formula  space group  case  experiment  theory  result
Co8MgLa3  P3m1, No. 156  -  -  r2SCAN  formation energy relative to the convex hull 131 meV atom⁻¹; cohesive energy of the solid 4.19 eV atom⁻¹; Fermi-level density of states 0.64 per eV per atom; bare Sommerfeld coefficient 18.1 mJ/(mol K²); mass per unit volume 7.73 g cm⁻³
WC-type VN  -  -  VN (Fm-3m): linear thermal expansion coefficient = 9.2 10⁻⁶/K (293 to 1373 K), standard entropy = 8.9 cal/(mol K) (298 K, nonstoichiometric compound); VN (rock salt, Fm-3m): heat capacity = 38 J/(mol K)  r2SCAN  coefficient of linear expansion at 300 K averaged over the three principal axes 4.648 ppm/°C; average Grüneisen parameter at 300 K 1.540; constant-pressure heat capacity at 300 K 33.10 J/(mol K); entropy at 298.15 K 21.04 J/(mol K)
Fe2Zr2Si2C  C2/m, No. 12  -  -  r2SCAN  formation energy relative to the convex hull 52 meV atom⁻¹; cohesive energy of the solid 6.02 eV atom⁻¹; Fermi-level density of states 0.29 per eV per atom; bare Sommerfeld coefficient 4.83 mJ/(mol K²); mass per unit volume 6.14 g cm⁻³
AlMoWTi  F-43m, No. 216  -  -  PBEsol+DMFT  Sommerfeld coefficient γ 11.576 mJ/(mol K²)
RuCa2SbO6  P2_1/c, No. 14  -  -  r2SCAN  heat capacity at constant volume (50 K) 21 J/(mol K); heat capacity at constant volume (100 K) 75 J/(mol K); heat capacity at constant volume (200 K) 155 J/(mol K); heat capacity at constant volume (298 K) 195 J/(mol K); heat capacity at constant volume (600 K) 233 J/(mol K); heat capacity at constant volume (1000 K) 243 J/(mol K)
MnCoRbSe3  P2_1/m, No. 11  -  -  r2SCAN  formation energy relative to the convex hull 57 meV atom⁻¹; cohesive energy of the solid 3.53 eV atom⁻¹; Fermi-level density of states 0.18 per eV per atom; bare Sommerfeld coefficient 2.52 mJ/(mol K²); mass per unit volume 4.50 g cm⁻³
CdBiSb  P-1  -  -  r²SCAN+rVV10  formation energy relative to the convex hull 118 meV atom⁻¹; cohesive energy of the solid 2.16 eV atom⁻¹; Fermi-level density of states 0.28 per eV per atom; bare Sommerfeld coefficient 1.98 mJ/(mol K²); mass per unit volume 8.29 g cm⁻³; formation energy per atom including spin-orbit coupling 0.081 eV atom⁻¹
AlCoY2  P4/mmm, No. 123  (110) surface plane, 9.6-Å-thick slab  -  PBEsol+DMFT  Sommerfeld coefficient γ 16.916 mJ/(mol K²)
AlZnGd  P6_3/mmc, No. 194  -  -  r2SCAN  formation energy relative to the convex hull 15 meV atom⁻¹; cohesive energy of the solid 3.50 eV atom⁻¹; Fermi-level density of states 0.44 per eV per atom; bare Sommerfeld coefficient 3.09 mJ/(mol K²); mass per unit volume 6.57 g cm⁻³
SnAl3Pd2  Pn-3m, No. 224  -  -  r2SCAN  coefficient of linear expansion at 300 K averaged over the three principal axes 10.34 ppm/°C; average Grüneisen parameter at 300 K 1.731; constant-pressure heat capacity at 300 K 143.10 J/(mol K); entropy at 298.15 K 188.46 J/(mol K)
CuAg2F6  P2_1/c, No. 14  -  -  r2SCAN  heat capacity at constant volume (50 K) 51.3 J/(mol K); heat capacity at constant volume (100 K) 112.5 J/(mol K); heat capacity at constant volume (200 K) 175.5 J/(mol K); heat capacity at constant volume (298 K) 198.9 J/(mol K); heat capacity at constant volume (600 K) 217.8 J/(mol K); heat capacity at constant volume (1000 K) 222.3 J/(mol K)
Ga12Zn6Pt  R-3, No. 148  -  -  r2SCAN  formation energy relative to the convex hull 85 meV atom⁻¹; cohesive energy of the solid 2.58 eV atom⁻¹; Fermi-level density of states 0.33 per eV per atom; bare Sommerfeld coefficient 15.0 mJ/(mol K²); mass per unit volume 7.15 g cm⁻³; formation energy per atom including spin-orbit coupling -0.016 eV atom⁻¹
Cu3As  Pmmn  -  Cu3As (domeykite, I-43d): density = 8.05 g/cm³ (294 K)  r2SCAN  formation energy relative to the convex hull 61 meV atom⁻¹; cohesive energy of the solid 3.58 eV atom⁻¹; Fermi-level density of states 0.19 per eV per atom; bare Sommerfeld coefficient 1.80 mJ/(mol K²); mass per unit volume 8.60 g cm⁻³
V2Si4O11  P-1, No. 2  -  -  r²SCAN+U  S_vib(50 K) 12 J/(mol K); S_vib(100 K) 51 J/(mol K); S_vib(200 K) 151 J/(mol K); S_vib(298 K) 245 J/(mol K); S_vib(600 K) 469 J/(mol K); S_vib(1000 K) 666 J/(mol K)
RhRu  P-6m2, No. 187  -  -  r2SCAN  lowest optical phonon frequency at Γ (imaginary shown as negative) 173.2 1/cm; coefficient of linear expansion at 300 K averaged over the three principal axes 7.117 ppm/°C; CTE perpendicular to c at 300 K 6.806 ppm/°C; CTE ∥ c at 300 K 7.739 ppm/°C; average Grüneisen parameter at 300 K 2.286; constant-pressure heat capacity at 300 K 48.76 J/(mol K)
MgY2Sb4  P-4m2, No. 115  -  -  r²SCAN+rVV10  formation energy relative to the convex hull 67 meV atom⁻¹; cohesive energy of the solid 3.95 eV atom⁻¹; Fermi-level density of states 0.25 per eV per atom; bare Sommerfeld coefficient 4.20 mJ/(mol K²); mass per unit volume 5.84 g cm⁻³; formation energy per atom including spin-orbit coupling -0.855 eV atom⁻¹
Mo4Cs5AsO16  P-1, No. 2  -  -  r²SCAN, harmonic, at constant volume  isochoric heat capacity at 298 K from r2SCAN harmonic lattice dynamics 512 J/(mol K)
P-WCu2S4  -  -  -  r²SCAN+rVV10  heat capacity at constant volume (50 K) 43.4 J/(mol K); heat capacity at constant volume (100 K) 88.9 J/(mol K); heat capacity at constant volume (200 K) 137.2 J/(mol K); heat capacity at constant volume (298 K) 154.7 J/(mol K); heat capacity at constant volume (600 K) 169.4 J/(mol K); heat capacity at constant volume (1000 K) 172.9 J/(mol K)
V2YSi2  I4/mmm, No. 139  -  -  r2SCAN  formation energy relative to the convex hull 37 meV atom⁻¹; cohesive energy of the solid 5.23 eV atom⁻¹; Fermi-level density of states 0.38 per eV per atom; bare Sommerfeld coefficient 4.45 mJ/(mol K²); mass per unit volume 4.92 g cm⁻³
NiThSi  I4_1md, No. 109  -  -  r2SCAN  formation energy relative to the convex hull 0.0 meV atom⁻¹; cohesive energy of the solid 5.92 eV atom⁻¹; Fermi-level density of states 0.76 per eV per atom; bare Sommerfeld coefficient 5.40 mJ/(mol K²); mass per unit volume 9.09 g cm⁻³; formation energy per atom including spin-orbit coupling -0.846 eV atom⁻¹
La8P3Te4Se  R-3m, No. 166  -  -  r²SCAN+rVV10  formation energy relative to the convex hull 0.0 meV atom⁻¹; cohesive energy of the solid 5.53 eV atom⁻¹; Fermi-level density of states 0.39 per eV per atom; bare Sommerfeld coefficient 14.6 mJ/(mol K²); mass per unit volume 6.08 g cm⁻³; formation energy per atom including spin-orbit coupling -1.957 eV atom⁻¹
Zr2ZnAl  P4/mmm  -  -  r2SCAN  formation energy relative to the convex hull 72 meV atom⁻¹; cohesive energy of the solid 4.48 eV atom⁻¹; Fermi-level density of states 0.82 per eV per atom; bare Sommerfeld coefficient 7.72 mJ/(mol K²); mass per unit volume 6.06 g cm⁻³
Hf4ZrTi3O4  Cm  -  -  PBEsol+DMFT  Sommerfeld coefficient γ 9.00 mJ/(mol K²)
CoFeRe  P3m1, No. 156  -  -  PBEsol+DMFT  Sommerfeld coefficient γ 22.131 mJ/(mol K²)
Pt3Ni4  R3, No. 146  -  -  r²SCAN+DMFT at 600 K with a fixed double counting  magnetic-ion PDOS normalized to the total DOS at the poorer DMFT gap edge (0 when the gap is absent or determined by a wide band) 0.00 %; electronic heat capacity coefficient by DMFT 49.7 mJ/(mol K²)
monoclinic GaAlO3  C2/m  -  -  r²SCAN, harmonic  band-edge frequency ratio f_upper/f_lower of the first phononic bandgap calculated with r2SCAN (1 if no gap exists) 1.06; DFT-r2SCAN zero point energy 82.9 meV atom⁻¹; harmonic vibrational entropy at 298 K from r2SCAN 71.0 J/(mol K)
SnCoFe7Ta3  R3m, No. 160  -  -  PBEsol+DMFT  Sommerfeld coefficient γ 113.39 mJ/(mol K²)
Al2ZnPt2NiZr3  Amm2, No. 38  -  -  r2SCAN  formation energy relative to the convex hull 0.0 meV atom⁻¹; cohesive energy of the solid 5.55 eV atom⁻¹; Fermi-level density of states 0.54 per eV per atom; bare Sommerfeld coefficient 11.43 mJ/(mol K²); mass per unit volume 9.14 g cm⁻³; formation energy per atom including spin-orbit coupling -0.915 eV atom⁻¹
AuSb  Cmcm, No. 63  -  -  r²SCAN+rVV10  formation energy relative to the convex hull 58 meV atom⁻¹; cohesive energy of the solid 3.29 eV atom⁻¹; Fermi-level density of states 0.41 per eV per atom; bare Sommerfeld coefficient 1.94 mJ/(mol K²); mass per unit volume 11.15 g cm⁻³; formation energy per atom including spin-orbit coupling 0.004 eV atom⁻¹
IrBa5Sb2  Pnma, No. 62  -  -  r²SCAN+rVV10  formation energy relative to the convex hull 0.0 meV atom⁻¹; cohesive energy of the solid 3.98 eV atom⁻¹; Fermi-level density of states 0.19 per eV per atom; bare Sommerfeld coefficient 3.68 mJ/(mol K²); mass per unit volume 6.11 g cm⁻³; formation energy per atom including spin-orbit coupling -0.927 eV atom⁻¹
MgCrPd6  P4/mmm  -  -  r2SCAN  formation energy relative to the convex hull 0.0 meV atom⁻¹; cohesive energy of the solid 4.04 eV atom⁻¹; Fermi-level density of states 0.98 per eV per atom; bare Sommerfeld coefficient 18.48 mJ/(mol K²); mass per unit volume 9.92 g cm⁻³
Rh3TaTi2  P2/m, No. 10  -  -  r2SCAN  formation energy relative to the convex hull 56 meV atom⁻¹; cohesive energy of the solid 6.29 eV atom⁻¹; Fermi-level density of states 0.87 per eV per atom; bare Sommerfeld coefficient 12.30 mJ/(mol K²); mass per unit volume 10.78 g cm⁻³; formation energy per atom including spin-orbit coupling -0.681 eV atom⁻¹